Compound  Space group  System  Theory  Remark  Result  measured
Mo$_2$RuAl$_4$B$_2$  No. 47  -  r2SCAN meta-GGA  -  theoretical density 6.31 g/cm3; decomposition energy (negative if stable) 78 meV/atom; cohesive energy 5.42 eV/atom; DOS(E$_F$) 0.26 per eV per atom  -
monoclinic SrCuInP2  C2/m, no. 12  -  r2SCAN meta-GGA  -  DOS-weighted average of E − E$_{VBM}$ over occupied P 3p states -3.04 eV  -
non-crystalline tantalum-oxygen (28.6 at.% Ta and 71.4 at.% O)  -  holes trapped by the film itself, mean value for the sites sampled  r2SCAN meta-GGA  the same calculation in HSE06 failed its lab check; a learned potential made the glass  trap level E$_t$ − E$_v$ (2+/1+) 0.93 eV; trap level E$_t$ − E$_v$ (1+/0) 0.34 eV; trap level E$_t$ − E$_v$ (2+/0) 0.63 eV  -
PbPo  No. 216  -  r2SCAN meta-GGA  -  theoretical density 6.764 g/cm3; average nearest-neighbor distance 3.213 angstrom; a-axis lattice constant 7.421 angstrom; mean Pb-site bond distance (CN = 4) 3.213 angstrom  PbPo (halite, Fm-3m): density = 9.6 g/cm³
LaNiAgGa$_2$  No. 129  -  r2SCAN meta-GGA  -  density of electronic states at ε$_F$ 0.62 per eV per atom  -
YSc$_2$Zr  No. 38  -  r2SCAN meta-GGA  -  mean net atomic charge of Y from Bader analysis 0.78 e; mean net atomic charge of Sc from Bader analysis 0.47 e; mean net atomic charge of Zr from Bader analysis -1.72 e  -
TlZr$_2$TaO$_8$  No. 65  -  r2SCAN meta-GGA  -  mean net atomic charge of Tl from Bader analysis 1.72 e; mean net atomic charge of Zr from Bader analysis 2.72 e; mean net atomic charge of Ta from Bader analysis 3.07 e; mean net atomic charge of O from Bader analysis -1.28 e  -
Hf$_2$GeN  No. 194  -  r2SCAN meta-GGA  -  a-axis lattice constant 3.243 angstrom; c-axis length 13.33 angstrom  -
LaCoTeO$_6$  No. 149  -  r2SCAN+U  -  theoretical dE_g^dir/d ln V -2.80 eV; B 153 GPa  -
GdTa$_x$Nb$_{1-x}$O$_4$ (x = 0.875)  No. 15  disordered solid solution  r2SCAN meta-GGA  -  volume 12.6 Å^3/atom  -
Y$_8$IrGa$_2$  No. 12  -  r2SCAN meta-GGA  -  Bader volume averaged over Y sites 22.1 Å³; Bader volume averaged over Ir sites 43.1 Å³; Bader volume averaged over Ga sites 37.8 Å³  -
Zr$_2$V$_4$Zn$_3$N$_3$  No. 15  -  r2SCAN meta-GGA  -  N_4d(E$_F$) of Zr in states/(eV·Zr atom) 0.51; N_3d(E$_F$) of V in states/(eV·V atom) 0.97; N_3d(E$_F$) of Zn in states/(eV·Zn atom) 0.016; N_2p(E$_F$) of N in states/(eV·N atom) 0.060  -
NZP-type RbHf$_2$(PO$_4$)$_3$  -  -  r2SCAN meta-GGA  -  √⟨u²⟩ per Cartesian component for Rb at 298 K 0.181 angstrom; √⟨u²⟩ per Cartesian component for Hf at 298 K 0.063 angstrom; √⟨u²⟩ per Cartesian component for P at 298 K 0.070 angstrom; √⟨u²⟩ per Cartesian component for O at 298 K 0.111 angstrom  -
Ta$_6$MoCr  No. 139  -  r2SCAN meta-GGA  -  Bader volume averaged over Ta sites 17.3 Å³; Bader volume averaged over Mo sites 18.2 Å³; Bader volume averaged over Cr sites 13.8 Å³  -
Sr$_2$Al$_3$Ge  No. 25  -  r2SCAN meta-GGA  -  volume 26.9 Å^3/atom  -
Sr$_2$CaMoO$_6$  No. 14  (001)-oriented surface  r2SCAN meta-GGA  -  E$_{surf}$ 1.02 J/m²  -
CaB$_6$  No. 221  -  r2SCAN meta-GGA  -  elastic constant C$_{44}$ 46.2 GPa; elastic constant C$_{66}$ 46.2 GPa  -
Li$_2$Fe(CO$_3$)$_2$  No. 14  -  r2SCAN+U  -  nearest-neighbour C–O distance 1.28 angstrom; nearest-neighbour Li–O distance 1.92 angstrom; nearest-neighbour Fe–O distance 2.03 angstrom  -
ThGeO4  I41/a  holes  HSE06+SOC  -  absolute Seebeck coefficient S(T = 300 K) at doping level N = 1e+18 cm⁻³ 737 μV K⁻¹; absolute Seebeck coefficient S(T = 300 K) at doping level N = 1e+19 cm⁻³ 539 μV K⁻¹; absolute Seebeck coefficient S(T = 300 K) at doping level N = 1e+20 cm⁻³ 344 μV K⁻¹; absolute Seebeck coefficient S(T = 300 K) at doping level N = 1e+21 cm⁻³ 164 μV K⁻¹  -
Sc2GeSe  R-3m  -  Boltzmann equation in r2SCAN+rVV10  without scattering by electrons; metallic, and in good metals electrons carry most of the heat; the lattice part leaves out scattering by electrons, so may be too high  electronic thermal conductivity at 300 K from the Wiedemann–Franz law (r2SCAN) 29.00 W/(m·K); r2SCAN Boltzmann-transport lattice thermal conductivity anisotropy (highest/lowest direction) at 300 K 1.05; lattice contribution to the thermal conductivity along the least conducting axis at 300 K, calculated by solving the BTE with the r²SCAN functional 16.13 W/(m·K); mean phonon thermal conductivity κ$_{ph}$ at 300 K calculated using r2SCAN with van der Waals corrections 16.69 W/(m·K)  -
HfTaSnS$_6$  No. 8  -  r2SCAN+D3(BJ)  doubtful: it includes the strain energy of another functional's geometry  enthalpy of formation -1.21 eV/atom  -
NbCo$_3$  No. 186  -  optB86b-vdW  -  m$_{spin}$(Nb) 0.21 μB; m$_{spin}$(Co) 1.37 μB  -
rock-salt CaS  -  -  r2SCAN+rVV10  -  bulk modulus B 63 GPa  bulk modulus = 64 GPa
α-CaF$_2$(111)/trigonal CaMg$_2$As$_2$(0001) interface  -  -  r2SCAN+rVV10  -  work of separation 0.423 J/m²; minimum interfacial distance 2.10 angstrom; interface dipole potential -0.966 eV  -
SrAuP  No. 71  (100)-oriented surface, slab thickness = 6.4 Å  GGA-PBEsol  -  E$_{surf}$ 0.99 J/m²  -
KCuZrS$_3$  No. 63  for T = 300 K  r2SCAN meta-GGA  -  frequency at 50% cumulative lattice thermal conductivity 61 1/cm; frequency at 90% cumulative lattice thermal conductivity 158 1/cm  -
Ta$_6$CrRu$_3$  No. 11  -  r2SCAN meta-GGA  -  theoretical band gap with SOC 0.00 eV  -
SrTiN$_2$  No. 129  interstitial N  r2SCAN with HSE06 band edges  -  number of unpaired electrons (q = +1) 0.00; number of unpaired electrons (q = 0) 1  -
CdZnSeS  No. 160  -  r2SCAN meta-GGA  signs depend on the cell's orientation  piezoelectric stress constant (e$_{15}$) -0.09 C/m2; piezoelectric stress constant (e$_{22}$) -0.04 C/m2; piezoelectric stress constant (e$_{31}$) -0.05 C/m2; piezoelectric stress constant (e$_{33}$) 0.13 C/m2  -
Bi$_3$O$_2$F$_5$  No. 62  -  r2SCAN meta-GGA  -  EFG V$_{zz}$ (O) 2.11 ×10²¹ V/m²; EFG asymmetry parameter η at the O site 0.99; absolute value of the nuclear quadrupole coupling constant of oxygen 1.31 MHz; highest ν$_{NQR}$(O) 0.346 MHz  -
La$_2$Ag$_3$Au$_4$  No. 69  -  r2SCAN meta-GGA  -  EFG V$_{zz}$ (La) 5.26 ×10²¹ V/m²; absolute value of the nuclear quadrupole coupling constant of lanthanum 26.2 MHz; highest ν$_{NQR}$(La) 5.61 MHz  -
Cs4Co3F10  P-1  -  r2SCAN+U  -  nearest-neighbour Co–F distance 1.95 angstrom; nearest-neighbour Cs–F distance 2.93 angstrom  -